Within DFT (r2SCAN), ScIn2AlO6 (R3) is found to have a highest thickness-shear piezoelectric coupling K² of 2.2 %, a maximum effective transverse piezoelectric coefficient e_31,f of 0.29 C/m² and a highest figure of merit for piezoelectric energy harvesting of 0.63 GPa.